At the r²SCAN level, NiAu6Zn12 (R-3m) shows an ε″ (interband, 0.5 eV) of 107, an ε″ (interband, 0.75 eV) of 73, an ε″ (interband, 1 eV) of 45, an ε″ (interband, 1.25 eV) of 34, an ε″ (interband, 1.5 eV) of 35 and an ε″ (interband, 2 eV) of 32. At the r²SCAN level, Sr2Ir3PdSn4 (P-4m2, No. 115) shows an ε″ (interband, 3 eV) of 7.3 and an ε″ (interband, 5 eV) of 5.9. According to r2SCAN+rVV10, MnVS4 (P2/m, No. 10) has an ε″ (interband, 3 eV) of 8.6 and an ε″ (interband, 5 eV) of 8.1. At the r²SCAN level, Ba3Cu2Ga2 (C2/m, No. 12) shows an ε″ (interband, 3 eV) of 6.1 and an ε″ (interband, 5 eV) of 4.2. According to r²SCAN, Cu12Zn3Si (P4/mmm, No. 123) has an ε″ (interband, 0.5 eV) of 93, an ε″ (interband, 0.75 eV) of 35, an ε″ (interband, 1 eV) of 13, an ε″ (interband, 1.25 eV) of 11, an ε″ (interband, 1.5 eV) of 7.2 and an ε″ (interband, 2 eV) of 5.3. At the r²SCAN level, Ta3WB4 (Amm2) shows an ε″ (interband, 3 eV) of 13 and an ε″ (interband, 5 eV) of 13. According to r²SCAN, MnFe2Co3 (P4/mmm, No. 123) has an ε″ (interband, 0.5 eV) of 34, an ε″ (interband, 0.75 eV) of 24, an ε″ (interband, 1 eV) of 25, an ε″ (interband, 1.25 eV) of 25, an ε″ (interband, 1.5 eV) of 32 and an ε″ (interband, 2 eV) of 23. At the r²SCAN level, Pu5Ir3 (I4/mcm) shows an ε″ (interband, 0.5 eV) of 76, an ε″ (interband, 0.75 eV) of 59, an ε″ (interband, 1 eV) of 53, an ε″ (interband, 1.25 eV) of 42, an ε″ (interband, 1.5 eV) of 36 and an ε″ (interband, 2 eV) of 27. According to r²SCAN, HfRh3Ge2 (P63/mmc) has an ε″ (interband, 0.5 eV) of 37, an ε″ (interband, 0.75 eV) of 25, an ε″ (interband, 1 eV) of 27, an ε″ (interband, 1.25 eV) of 23, an ε″ (interband, 1.5 eV) of 20 and an ε″ (interband, 2 eV) of 16. According to r²SCAN, ZrNiAl (P-62m) has an ε″ (interband, 3 eV) of 18 and an ε″ (interband, 5 eV) of 7.8. According to r2SCAN+rVV10, Ca3Pd2Bi3 (Cmcm, No. 63) has an ε″ (interband, 3 eV) of 11 and an ε″ (interband, 5 eV) of 7.1. According to r²SCAN, Sr12Ag6In (Im-3) has an ε″ (interband, 3 eV) of 4.8 and an ε″ (interband, 5 eV) of 2.3. According to r²SCAN, Ni2RhPt (P4/mmm, No. 123) has an ε″ (interband, 3 eV) of 12 and an ε″ (interband, 5 eV) of 4.7. At the r²SCAN level, MoCo2B4 (Immm, No. 71) shows an ε″ (interband, 3 eV) of 15 and an ε″ (interband, 5 eV) of 11. At the r²SCAN level, BaAg2As2 (I4/mmm, No. 139) shows an ε″ (interband, 0.5 eV) of 15, an ε″ (interband, 0.75 eV) of 14, an ε″ (interband, 1 eV) of 14, an ε″ (interband, 1.25 eV) of 15, an ε″ (interband, 1.5 eV) of 16 and an ε″ (interband, 2 eV) of 12. According to r²SCAN, VFeNiRu (Pmmm) has an ε″ (interband, 3 eV) of 24 and an ε″ (interband, 5 eV) of 7.1. According to r²SCAN, Mn3Fe (I4/mmm, No. 139) has an ε″ (interband, 0.5 eV) of 36, an ε″ (interband, 0.75 eV) of 39, an ε″ (interband, 1 eV) of 35, an ε″ (interband, 1.25 eV) of 32, an ε″ (interband, 1.5 eV) of 33 and an ε″ (interband, 2 eV) of 25. According to r2SCAN+rVV10, TiNbTe4 (P2/m) has an ε″ (interband, 0.5 eV) of 33, an ε″ (interband, 0.75 eV) of 23, an ε″ (interband, 1 eV) of 12, an ε″ (interband, 1.25 eV) of 11, an ε″ (interband, 1.5 eV) of 9.5 and an ε″ (interband, 2 eV) of 5.8. According to r²SCAN, Sc2Ni3Ga (P63/mmc) has an ε″ (interband, 0.5 eV) of 51, an ε″ (interband, 0.75 eV) of 43, an ε″ (interband, 1 eV) of 35, an ε″ (interband, 1.25 eV) of 39, an ε″ (interband, 1.5 eV) of 30 and an ε″ (interband, 2 eV) of 24. At the r²SCAN level, Sr2Ag3Au (Fmmm) shows an ε″ (interband, 0.5 eV) of 44, an ε″ (interband, 0.75 eV) of 16, an ε″ (interband, 1 eV) of 7.0, an ε″ (interband, 1.25 eV) of 9.4, an ε″ (interband, 1.5 eV) of 19 and an ε″ (interband, 2 eV) of 11. At the r2SCAN+rVV10 level, Y6As2PTe3 (C2/m, No. 12) shows an ε″ (interband, 3 eV) of 7.2 and an ε″ (interband, 5 eV) of 10. According to r²SCAN, Mg2Rh5AgB2 (P4/mbm) has an ε″ (interband, 0.5 eV) of 42, an ε″ (interband, 0.75 eV) of 31, an ε″ (interband, 1 eV) of 31, an ε″ (interband, 1.25 eV) of 26, an ε″ (interband, 1.5 eV) of 26 and an ε″ (interband, 2 eV) of 19. At the r2SCAN+rVV10 level, Y4GeTe2Se (P2/m, No. 10) shows an ε″ (interband, 3 eV) of 6.3 and an ε″ (interband, 5 eV) of 9.3. At the r²SCAN level, Fe2Rh6B (Fm-3m, No. 225) shows an ε″ (interband, 0.5 eV) of 93, an ε″ (interband, 0.75 eV) of 73, an ε″ (interband, 1 eV) of 46, an ε″ (interband, 1.25 eV) of 45, an ε″ (interband, 1.5 eV) of 48 and an ε″ (interband, 2 eV) of 39.